{"compound": "Hf-Zn-Al compound Hf2Zn3Al", "space_group": "P63/mmc", "method": "r2SCAN meta-GGA", "imaginary part of the interband dielectric function at 0.5 eV": 57, "imaginary part of the interband dielectric function at 0.75 eV": 52, "imaginary part of the interband dielectric function at 1 eV": 35, "imaginary part of the interband dielectric function at 1.25 eV": 27, "imaginary part of the interband dielectric function at 1.5 eV": 24, "imaginary part of the interband dielectric function at 2 eV": 18}
{"compound": "BaBi3", "space_group": "Pm-3m", "method": "r2SCAN+rVV10", "imaginary part of the interband dielectric function at 0.5 eV": 73, "imaginary part of the interband dielectric function at 0.75 eV": 59, "imaginary part of the interband dielectric function at 1 eV": 42, "imaginary part of the interband dielectric function at 1.25 eV": 37, "imaginary part of the interband dielectric function at 1.5 eV": 25, "imaginary part of the interband dielectric function at 2 eV": 14}
{"compound": "Mg8Ir2Bi3", "space_group": "Cmmm", "method": "r2SCAN meta-GGA", "imaginary part of the interband dielectric function at 0.5 eV": 49, "imaginary part of the interband dielectric function at 0.75 eV": 43, "imaginary part of the interband dielectric function at 1 eV": 35, "imaginary part of the interband dielectric function at 1.25 eV": 31, "imaginary part of the interband dielectric function at 1.5 eV": 24, "imaginary part of the interband dielectric function at 2 eV": 19}
{"compound": "Pd6In2P", "space_group": "P-62m", "method": "r2SCAN meta-GGA", "imaginary part of the interband dielectric function at 0.5 eV": 47, "imaginary part of the interband dielectric function at 0.75 eV": 30, "imaginary part of the interband dielectric function at 1 eV": 17, "imaginary part of the interband dielectric function at 1.25 eV": 15, "imaginary part of the interband dielectric function at 1.5 eV": 18, "imaginary part of the interband dielectric function at 2 eV": 28}
{"compound": "Co-Cu-Al compound Co3Cu2Al8", "space_group": "Cmmm", "method": "r2SCAN meta-GGA", "imaginary part of the interband dielectric function at 0.5 eV": 65, "imaginary part of the interband dielectric function at 0.75 eV": 45, "imaginary part of the interband dielectric function at 1 eV": 31, "imaginary part of the interband dielectric function at 1.25 eV": 27, "imaginary part of the interband dielectric function at 1.5 eV": 19, "imaginary part of the interband dielectric function at 2 eV": 12}
{"compound": "Ir-Cu compound Ir3Cu", "space_group": "C2/m", "method": "r2SCAN meta-GGA", "imaginary part of the interband dielectric function at 0.5 eV": 106, "imaginary part of the interband dielectric function at 0.75 eV": 104, "imaginary part of the interband dielectric function at 1 eV": 79, "imaginary part of the interband dielectric function at 1.25 eV": 72, "imaginary part of the interband dielectric function at 1.5 eV": 64, "imaginary part of the interband dielectric function at 2 eV": 36}
{"compound": "TbFe2B2 (terbium iron boride)", "space_group": "I4/mmm", "method": "r2SCAN meta-GGA", "imaginary part of the interband dielectric function at 0.5 eV": 41, "imaginary part of the interband dielectric function at 0.75 eV": 38, "imaginary part of the interband dielectric function at 1 eV": 28, "imaginary part of the interband dielectric function at 1.25 eV": 27, "imaginary part of the interband dielectric function at 1.5 eV": 22, "imaginary part of the interband dielectric function at 2 eV": 14}
{"compound": "Ca4InGe3 (calcium indium germanide)", "space_group": "Pmm2", "method": "r2SCAN meta-GGA", "imaginary part of the interband dielectric function at 3 eV": 14, "imaginary part of the interband dielectric function at 5 eV": 6.1}
{"compound": "La4SnTe2S", "space_group": "Imma", "method": "r2SCAN+rVV10", "imaginary part of the interband dielectric function at 3 eV": 6.2, "imaginary part of the interband dielectric function at 5 eV": 8.9}
{"compound": "MgCoRuGe (magnesium cobalt ruthenium germanide)", "space_group": "F-43m", "method": "r2SCAN meta-GGA", "imaginary part of the interband dielectric function at 3 eV": 9.6, "imaginary part of the interband dielectric function at 5 eV": 8.8}
{"compound": "Ti2TaSe6 (titanium tantalum selenide)", "space_group": "P-31m", "method": "r2SCAN+rVV10", "imaginary part of the interband dielectric function at 3 eV": 5.6, "imaginary part of the interband dielectric function at 5 eV": 9.2}
{"compound": "Y-Sc-Mg-Cu compound YSc2MgCu4", "space_group": "R-3m", "method": "r2SCAN meta-GGA", "imaginary part of the interband dielectric function at 3 eV": 7.9, "imaginary part of the interband dielectric function at 5 eV": 7.9}
{"compound": "Sc-Ag-In compound Sc2AgIn", "space_group": "P4/mmm", "method": "r2SCAN meta-GGA", "imaginary part of the interband dielectric function at 3 eV": 9.4, "imaginary part of the interband dielectric function at 5 eV": 9.5}
{"compound": "NbTaCS2", "space_group": "P3m1", "method": "r2SCAN+rVV10", "imaginary part of the interband dielectric function at 3 eV": 13, "imaginary part of the interband dielectric function at 5 eV": 11}
{"compound": "La2Pd3AuSi4 (lanthanum palladium gold silicide)", "space_group": "P-4m2", "method": "r2SCAN meta-GGA", "imaginary part of the interband dielectric function at 0.5 eV": 51, "imaginary part of the interband dielectric function at 0.75 eV": 32, "imaginary part of the interband dielectric function at 1 eV": 22, "imaginary part of the interband dielectric function at 1.25 eV": 22, "imaginary part of the interband dielectric function at 1.5 eV": 17, "imaginary part of the interband dielectric function at 2 eV": 14}
{"compound": "Mn2Fe2Co2GaAl", "space_group": "P-4m2", "method": "r2SCAN meta-GGA", "imaginary part of the interband dielectric function at 0.5 eV": 33, "imaginary part of the interband dielectric function at 0.75 eV": 14, "imaginary part of the interband dielectric function at 1 eV": 18, "imaginary part of the interband dielectric function at 1.25 eV": 22, "imaginary part of the interband dielectric function at 1.5 eV": 29, "imaginary part of the interband dielectric function at 2 eV": 24}
{"compound": "La-Ir-Sn compound La2IrSn2", "space_group": "C2/m", "method": "r2SCAN meta-GGA", "imaginary part of the interband dielectric function at 3 eV": 13, "imaginary part of the interband dielectric function at 5 eV": 9.2}
{"compound": "DyPdPb", "space_group": "P-62m", "method": "r2SCAN meta-GGA", "imaginary part of the interband dielectric function at 3 eV": 19, "imaginary part of the interband dielectric function at 5 eV": 8.3}
{"compound": "Pt-Au-Zn compound PtAuZn", "space_group": "P2/m", "method": "r2SCAN meta-GGA", "imaginary part of the interband dielectric function at 3 eV": 9.3, "imaginary part of the interband dielectric function at 5 eV": 6.3}
{"compound": "Zr2AlSi (zirconium aluminum silicide)", "space_group": "P21/m", "method": "r2SCAN meta-GGA", "imaginary part of the interband dielectric function at 0.5 eV": 28, "imaginary part of the interband dielectric function at 0.75 eV": 25, "imaginary part of the interband dielectric function at 1 eV": 21, "imaginary part of the interband dielectric function at 1.25 eV": 22, "imaginary part of the interband dielectric function at 1.5 eV": 21, "imaginary part of the interband dielectric function at 2 eV": 17}
{"compound": "La-Ag-Zn compound La6Ag5Zn", "space_group": "Immm", "method": "r2SCAN meta-GGA", "imaginary part of the interband dielectric function at 0.5 eV": 45, "imaginary part of the interband dielectric function at 0.75 eV": 31, "imaginary part of the interband dielectric function at 1 eV": 23, "imaginary part of the interband dielectric function at 1.25 eV": 20, "imaginary part of the interband dielectric function at 1.5 eV": 17, "imaginary part of the interband dielectric function at 2 eV": 13}
{"compound": "Pd-Zn compound Pd2Zn", "space_group": "P2/m", "method": "r2SCAN meta-GGA", "imaginary part of the interband dielectric function at 3 eV": 10, "imaginary part of the interband dielectric function at 5 eV": 5.5}
{"compound": "NiRuGe2 (nickel ruthenium germanide)", "space_group": "Pmc21", "method": "r2SCAN meta-GGA", "imaginary part of the interband dielectric function at 0.5 eV": 28, "imaginary part of the interband dielectric function at 0.75 eV": 32, "imaginary part of the interband dielectric function at 1 eV": 33, "imaginary part of the interband dielectric function at 1.25 eV": 27, "imaginary part of the interband dielectric function at 1.5 eV": 30, "imaginary part of the interband dielectric function at 2 eV": 18}
{"compound": "Ca-Pt-Ga-Sn compound CaPtGaSn", "space_group": "Cmc21", "method": "r2SCAN meta-GGA", "imaginary part of the interband dielectric function at 0.5 eV": 37, "imaginary part of the interband dielectric function at 0.75 eV": 34, "imaginary part of the interband dielectric function at 1 eV": 27, "imaginary part of the interband dielectric function at 1.25 eV": 23, "imaginary part of the interband dielectric function at 1.5 eV": 20, "imaginary part of the interband dielectric function at 2 eV": 15}